Computed values

Task: estimate the r2SCAN+rVV10 result for CsNb6Se8 in P-3.
Answer: volume 21.1 Å³/atom